Simulation summary

r²SCAN gives a Ru3Tc electrode on a-ZrO2 (remark: a learned potential made the glass) a work function of the separated electrode of 4.505 eV and an unrelaxed interfacial separation energy per unit area of 2.280 J m-2.
r2SCAN+rVV10 gives C26H18Cl6FeN10S2 in P-1 an E_above_hull of 353 meV atom⁻¹, a cohesive energy E_c of 4.92 eV atom⁻¹ and a ρ of 1.81 g/cc.
r2SCAN+rVV10 gives ordered Hg0.5Cd0.5Se in #115 (T = 300 K) a phonon frequency below which 50% of the heat is carried for a grain size of 100 nm of 43 cm⁻¹ and a phonon frequency below which 90% of the heat is carried for a grain size of 100 nm of 101 cm⁻¹.
r2SCAN+rVV10 predicts that C5H6Cl3GeN in P21/c has a shortest N–H bond length of 1.02 Å, a shortest H–C bond length of 1.08 Å and a shortest Ge–Cl bond length of 2.32 Å.
r2SCAN shifted to the HSE06 gap predicts that SrLa2S2F4 in I4/mmm has a static refractive index n(0) of 2.07, an ε_inf of 4.29, a real refractive index (589 nm) of 2.15, a birefringence Δn at long wavelengths of 0.108, a 589 nm birefringence of 0.137 and an E_onset (direct absorption, α = 1/μm) of 3.52 eV.
r2SCAN+U shifted to the HSE06 gap predicts that CeFe2GeO6 in #12 has a calculated energy difference ΔE (absorption onset minus band gap) of 0.13 eV, an E_onset (direct absorption, α = 10/μm) of 3.48 eV, a direct optical absorption coefficient α at λ = 589 nm of 0.19 per μm and an ideal solar cell efficiency for a 0.5 μm thick absorber with direct absorption only of 16.3 %.
r²SCAN gives BaFeSi3 in #107 a barium 5p occupation number per atom of 5.9, a band center ε_5p − E_F of occupied Ba states of -13.03 eV, an iron 3d occupation number per atom of 6.9, a band center ε_3d − E_F of occupied Fe states of -2.08 eV, a silicon 3p occupation number per atom of 3.0 and a band center ε_3p − E_F of occupied Si states of -3.25 eV.
r2SCAN+U predicts that Be3Mn4Ge3O12S in #218 has an E_above_hull of 0.0 meV atom⁻¹ and a ρ of 3.78 g/cc.
r²SCAN predicts that LaCoAl11 in C2/m has a bare Drude plasma energy of 5.32 eV, a minimum unscreened ħω_p over polarizations of 4.26 eV, a lowest-energy plasmon of 15.14 eV, a −Re(ε)/Im(ε) at a wavelength of 633 nm of 0.61, a percentage of solar radiation absorbed by an opaque slab of 25 % and a T_lum (film thickness 10 nm) of 13 %.
r2SCAN+rVV10 shifted to the HSE06 gap predicts that Na2PaSnTe4 in #10 has a static refractive index n(0) of 3.16, an ε_inf of 10.0, a real refractive index (589 nm) of 2.90, a birefringence Δn at long wavelengths of 1.145, a 589 nm birefringence of 1.049 and an E_onset (direct absorption, α = 1/μm) of 1.17 eV.
r2SCAN+U predicts that Ti2(SO4)3 in #2 has a m*_h (10° off [1−11]) of 7.3 m₀, a m*_h (15° off [10−1]) of 9.4 m₀ and an effective mass of holes at 2° to the b-axis of 32 m₀.
r²SCAN gives CaLa2IrO6 in #14 a G-modulus of 52.6 GPa, a Young's modulus of 142 GPa, a Poisson's ratio of 0.35, a ρ of 7.32 g/cc, a bulk modulus −V(∂P/∂V) of 154 GPa and a Ranganathan–Ostoja-Starzewski anisotropy index of 0.94.
r²SCAN gives Ca4MgNb3N8 in #166 (remark: metallic, and in good metals electrons carry most of the heat) a B/G ratio of 1.34, a longitudinal wave velocity of 8.69 km s⁻¹, a S-wave velocity V_S of 5.32 km s⁻¹, an average sound speed v_avg of 5.87 km s⁻¹, a Debye characteristic temperature of 760 K and an amorphous limit of the lattice thermal conductivity of 2.0 W/m-K.
r²SCAN gives Li2HfTiRh2Ge2 in P-4m2 a m_h* (ab plane) of 0.78 m₀ and a m_h* (∥ c) of 1.8 m₀.
r²SCAN gives RbTl(SH)2 in #87 an effective mass of conduction electrons within the a–b plane of 0.36 m₀ and a m_e* along c of 0.27 m₀.
r²SCAN gives NbMoZn4 in #216 an average Bader volume of Nb of 15.5 Å^3, an average Bader volume of Mo of 17.9 Å^3 and an average Bader volume of Zn of 12.9 Å^3.
r²SCAN predicts that LaTa2O5N in #1 has an E_above_hull of 37 meV atom⁻¹, a cohesive energy E_c of 7.35 eV atom⁻¹, a ρ of 8.37 g/cc and a DFT+SOC formation energy of -3.034 eV atom⁻¹.
r²SCAN gives Bi6GaO12 in #148 a bismuth 6s occupation number per atom of 1.7, a band center ε_6s − E_F of occupied Bi states of -8.52 eV, a bismuth 6p occupation number per atom of 1.3, a band center ε_6p − E_F of occupied Bi states of -4.18 eV, a gallium 4s occupation number per atom of 0.5 and a band center ε_4s − E_F of occupied Ga states of -5.94 eV.
r²SCAN gives PbTiSe3 in #38 (cell parameters taken from PbHfSe3) a calculated bandgap of 0.2 eV.
PBEsol predicts that ScRhNiCd in #216 has a lowest zone-centre optic mode frequency (negative when imaginary) of 144.9 cm⁻¹.
HSE06 predicts that a vanadium-on-titanium substitution in Heusler TiCu2Al (1 in every 8 substituted) (remark: doubtful: it includes the strain energy of another functional's geometry) has a substitutional energy of 0.5 eV.
LDA gives MnSc2O in #160 a calculated bandgap of 0.0 eV.
r²SCAN predicts that Ca2LaCu2GaO7 in #46 has a spacing between the uppermost valence band and the next one of like spin of 0.00 eV.
HSE06 gives SrAu2CuGe in #44 (cell parameters taken from SrAu2AgGe) a near-Fermi-level density of states (DOS, window half-width ≈ 0.2 eV) of 0.337 states/eV per atom.